| crystal | space group | theory | result |
|---|---|---|---|
| Au3Rb5Cs2O2 | I4/mmm | r2SCAN meta-GGA | density-of-states mass of conduction electrons 1.7 m0; Nc at 300 K 5.8e+19 per cm³; energy distance from the lowest conduction band to the next 0.38 eV; effective hole mass 1.7 m0; DOS effective mass m*_DOS (holes) 6.4 m0; effective density of states in the valence band at 300 K 4e+20 per cm³ |
| β-barium borate | - | r2SCAN meta-GGA | density-of-states mass of conduction electrons 0.53 m0; Nc at 300 K 9.7e+18 per cm³; energy distance from the lowest conduction band to the next 0.77 eV; effective hole mass 9.1 m0; DOS effective mass m*_DOS (holes) 9.3 m0; effective density of states in the valence band at 300 K 7.1e+20 per cm³ |
| strontium tellurate | Pbcn | r2SCAN meta-GGA | density-of-states mass of conduction electrons 0.56 m0; Nc at 300 K 1.1e+19 per cm³; energy distance from the lowest conduction band to the next 0.53 eV; effective hole mass 3.6 m0; DOS effective mass m*_DOS (holes) 6.2 m0; effective density of states in the valence band at 300 K 3.9e+20 per cm³ |
| ScCe2Cs3Te6 | C2/m | r²SCAN+rVV10 | density-of-states mass of conduction electrons 2.7 m0; Nc at 300 K 1.1e+20 per cm³; gap to the next-higher conduction band in the same spin channel 0.02 eV; DOS effective mass m*_DOS (holes) 28 m0; effective density of states in the valence band at 300 K 3.8e+21 per cm³; energy separation to the next valence band of the same spin 0.74 eV |
| GdHCl2 | P6_3/mmc | r²SCAN+rVV10 | density-of-states mass of conduction electrons 24 m0; Nc at 300 K 3e+21 per cm³; gap to the next-higher conduction band in the same spin channel 0.00 eV; effective hole mass 1.9 m0; DOS effective mass m*_DOS (holes) 2.1 m0; effective density of states in the valence band at 300 K 7.7e+19 per cm³ |
| NaGaGe2O6 | C2/c | r2SCAN meta-GGA | density-of-states mass of conduction electrons 0.34 m0; Nc at 300 K 5e+18 per cm³; energy distance from the lowest conduction band to the next 2.78 eV; effective hole mass 3.9 m0; DOS effective mass m*_DOS (holes) 4.2 m0; effective density of states in the valence band at 300 K 2.1e+20 per cm³ |
| Zr2MnK3Te6 | C2/m | r²SCAN+rVV10 | density-of-states mass of conduction electrons 2.1 m0; Nc at 300 K 7.6e+19 per cm³; gap to the next-higher conduction band in the same spin channel 0.07 eV; effective hole mass 2.4 m0; DOS effective mass m*_DOS (holes) 6.3 m0; effective density of states in the valence band at 300 K 3.9e+20 per cm³ |
| OsFr2Br6 | Fm-3m | r²SCAN+rVV10 | density-of-states mass of conduction electrons 11 m0; Nc at 300 K 9.6e+20 per cm³; gap to the next-higher conduction band in the same spin channel 0.00 eV; effective hole mass 17 m0; DOS effective mass m*_DOS (holes) 10 m0; effective density of states in the valence band at 300 K 8.2e+20 per cm³ |
| C18H22Br4Hg2S2 | P-1 | r²SCAN+rVV10 | density-of-states mass of conduction electrons 7.1 m0; Nc at 300 K 4.8e+20 per cm³; energy distance from the lowest conduction band to the next 0.09 eV; effective hole mass 4.9 m0; DOS effective mass m*_DOS (holes) 6.9 m0; effective density of states in the valence band at 300 K 4.6e+20 per cm³ |
| Sc2YK3S6 | C2/m | r2SCAN meta-GGA | density-of-states mass of conduction electrons 1.7 m0; Nc at 300 K 5.6e+19 per cm³; energy distance from the lowest conduction band to the next 0.24 eV; effective hole mass 0.82 m0; DOS effective mass m*_DOS (holes) 1.6 m0; effective density of states in the valence band at 300 K 5.2e+19 per cm³ |
| Tl2K2RbCl5 | Immm | r²SCAN+rVV10 | density-of-states mass of conduction electrons 2.1 m0; Nc at 300 K 7.8e+19 per cm³; energy distance from the lowest conduction band to the next 0.43 eV; effective hole mass 0.99 m0; DOS effective mass m*_DOS (holes) 3.4 m0; effective density of states in the valence band at 300 K 1.6e+20 per cm³ |
| NiY6Si2S14 | P3 | r2SCAN meta-GGA | density-of-states mass of conduction electrons 4.3 m0; Nc at 300 K 2.3e+20 per cm³; gap to the next-higher conduction band in the same spin channel 0.01 eV; separation between the spin-up and spin-down conduction band minima 0.53 eV; effective hole mass 4.4 m0; DOS effective mass m*_DOS (holes) 5.0 m0 |